| compound | space group | theory | result |
|---|---|---|---|
| C₂HfNb | P4/mmm | revTPSS | unit cell volume 46.76 Å³; number of formula units Z 1; volume per atom 11.69 Å³ |
| Ge₄MgO₁₂Zn₃ | C2 | MACE-MPA-0 (machine-learned potential) | unit cell volume 488.8 Å³; number of atoms in the cell 40; volume per atom 12.22 Å³ |
| InPt₂SrTi | I-4m2 | HSE06 | unit cell volume 216.5 Å³; number of atoms in the cell 10 |
| Zr5AlSiC3 | R3m | PBEsol | unit cell volume (hexagonal axes) 471.4 Å³; number of formula units Z 3 |